Calculated properties

At the AM05 level, Al₃As₂In₃P₄ (space group #156) (remark: doubtful: it includes the strain energy of another functional's geometry) shows a formation energy of -0.31 eV/atom.
According to r2SCAN+D4, As₂Se₄Zr₃ (space group #71) has a shear modulus of 56 GPa and a Young's modulus of 140 GPa.
According to RPBE, trigonal Te (space group P3121) (remark: it relaxed far from the starting structure) has a lattice constant a of 6.556 Å and a lattice constant c of 5.763 Å. When it is measured, a = 4.457, c = 5.929 Å (trigonal, 300 K).
At the DFT-r2SCAN level, the lithium tantalum oxide Li₇TaO₆ (space group #146) shows a net magnetic moment of 0.00 μB/atom.
According to DFT-r2SCAN, the lanthanum tungsten nitride La₂WN₃ (space group #71) has a shear modulus of 82.7 GPa, a Young's modulus of 211 GPa, a Poisson ratio of 0.28, a density of 8.77 g/cm³, a hydrostatic bulk modulus of 147 GPa and a universal anisotropy index of 0.61.
According to r2SCAN+rVV10, a-B₇H₃ (2.133 g/cc) (remark: a learned potential made the glass; the glass is under strong stress; the alloy has partly unmixed) has a harmonic heat capacity (500 K) of 1.96 J/(g K) and a harmonic heat capacity (600 K) of 2.19 J/(g K).
According to DFT-r2SCAN, Y2CoIr3P4 (space group P-4m2) has a resistivity times mean free path along worst axis of 29.9 ×10⁻¹⁶ Ω m².
According to DFT-r2SCAN, the tin oxide SnO₂ (space group #60) (remark: without LO-TO splitting) has a highest zone-center phonon frequency of 757 cm-1. In the lab, SnO2 (rutile, P42/mnm) shows a highest zone-centre phonon of 776 cm⁻¹ (B2g Raman).
At the DFT-r2SCAN level, the yttrium silver palladium oxide YAgPd₆O₈ (space group #200) shows an elastic constant (C11) of 282 GPa, an elastic constant (C12) of 140 GPa and an elastic constant (C44) of 38.0 GPa.
At the DFT-HSE06 level, an Al vacancy (VAl) in wurtzite AlN (remark: v_Al can rearrange into a lower defect) shows a transition level above valence band (-2/-3) of 2.85 eV and a transition level below conduction band (-2/-3) of 2.75 eV.
At the r2SCAN with HSE06 band edges level, a substitutional Mg impurity at the La site (MgLa) in barium lanthanum indium oxide BaLa₂In₂O₇ (space group #136) (remark: further charges may be stable) shows a unpaired electrons (charge 0) of 1 and a unpaired electrons (charge -1) of 0.00.
At the r2SCAN+rVV10 level, AsSb (space group #160) shows a formation energy of -0.01 eV/atom.
At the DFT-r2SCAN level, the copper zinc telluride Cu₃ZnTe₄ (space group #215) shows a colour CIELAB (L*) of 49, a colour CIELAB (a*) of 48, a colour CIELAB (b*) of 8 and a colour CIELAB (C*) of 48.
According to r2SCAN and r2SCAN+rVV10, chalcopyrite InLiTe₂ (space group #122) has a refractive indices for light polarised (across c) of 2.511 and a refractive indices for light polarised (along c) of 2.589.
At the r2SCAN+U level, AsBiNiO₅ (space group #2) shows a mean on site force constant (Bi) of 226 N/m, a mean on site force constant (Ni) of 185 N/m, a mean on site force constant (As) of 756 N/m and a mean on site force constant (O) of 240 N/m.
According to DFT-r2SCAN, Ag₆BO₈S (space group #141) has an interband ε2 (3 eV) of 2.9 and an interband ε2 (5 eV) of 2.4.
At the r2SCAN+rVV10 level, tin-119 Mössbauer spectra of rubidium tin chloride RbSn₃Cl₇ (space group #12) shows a mean isomer shift against CaSnO3 or SnO2 of 4.36 mm/s.
At the DFT-PBEsol level, the scandium titanium arsenide Sc₄TiAs₅ (space group #87) shows a density of states within about 0.4 eV of the Fermi level of 0.336 states/eV per atom.
At the MACE-MPA-0+D3(BJ) (machine-learned potential) level, the barium strontium lutetium oxide BaSr₂Lu₂O₆ (space group #139) shows a lowest optical phonon at the zone centre (negative if imaginary) of -88.27 cm⁻¹.
At the DFT-r2SCAN level, the Hf-Ir-Al compound Hf₂Ir₂Al (space group #71) shows a states at the Fermi level of 0.60 per eV per atom.
According to r2SCAN+rVV10, CaZn₂Br₆·6H₂O (space group #12) has a field gradient Vzz (Ca) of 0.95 ×10²¹ V/m², a field gradient's asymmetry (Ca) of 0.28, a quadrupole coupling size (Ca) of 0.942 MHz and a highest NQR line (Ca) of 0.200 MHz.
At the DFT-r2SCAN level, a (001)-oriented surface of NdO₉P₃ (space group #20) (outermost layer half a plane of O, subsurface O and PO₃, from the bulk band edges) (remark: 4f levels left out) shows a surface ionization energy of 7.69 eV.
According to r2SCAN+rVV10 with HSE06 band edges, a native N interstitial (Nᵢ) in alpha-BrNTi (space group #59) (in equilibrium with the competing phases the host would decompose into) (remark: further charges may be stable) has a formation energy with Fermi level in mid gap of 2.59 eV.
At the DFT-HSE06 level, Al₄As₃BNP (space group #8) shows a calculated band gap of 0.49 eV.
At the r2SCAN+SOC level, the barium antimonide BaSb₂ (space group #11) (remark: The undoped crystal's own electrons and holes change the coefficient by 10 μV/K or more up to 10²⁰ per cm³ at 300 K, up to 10²⁰ at 600 K and up to 10²⁰ at 900 K, and the second set's often at heavier doping and lower temperature too. Those values, of which some even have their sign reversed, hang on the overlap, and on giving electrons and holes the same relaxation time. r2SCAN can close a real gap. HSE06 gives these bands no gap) shows a undoped Seebeck coefficient (300 K) of -24 μV/K, a undoped Seebeck coefficient (600 K) of -26 μV/K and a undoped Seebeck coefficient (900 K) of -30 μV/K.
According to r2SCAN+D3(BJ)-ATM, the strontium calcium lutetium arsenide Sr₃Ca₅LuAs₆ (space group #12) (far configuration) has a calculated widest gap near the Fermi level of 1.925 eV and a calculated gap between filled and empty levels of 0.000 eV.
According to DFT-r2SCAN, NaZr2F8 (space group C2/m) has a states at the Fermi level of 0.29 per eV per atom.
According to DFT-r2SCAN, the sodium cobalt hydride Na₅CoH₈ (space group #65) has a bulk modulus of 24 GPa.
At the rVV10 level, the calcium palladium aluminum germanide CaPdAlGe (space group #160) shows a formation energy of -0.59 eV/atom.
According to DFT-r2SCAN, the vanadium sulfide V₇S₈ (space group #2) has an electrons per atom (filled shells, V 3d) of 3.8, a band centre from the Fermi level (filled shells, V 3d) of -2.06 eV, an electrons per atom (filled shells, S 3p) of 4.8 and a band centre from the Fermi level (filled shells, S 3p) of -4.49 eV.
According to r2SCAN+SOC, holes in BaKO₄P (space group #62) (remark: The holes are so heavy that they may hop rather than move in bands, which the calculation assumes) has a Seebeck coefficient at 900 K (doping 1e+18 per cm³) of 861 μV/K, a Seebeck coefficient at 900 K (doping 1e+19 per cm³) of 662 μV/K, a Seebeck coefficient at 900 K (doping 1e+20 per cm³) of 464 μV/K and a Seebeck coefficient at 900 K (doping 1e+21 per cm³) of 265 μV/K.
At the DFT-r2SCAN level, the silver iron iodide AgFeI₄ (space group #82) (remark: not the ground state) shows a largest spin moment on one atom of 3.767 μB.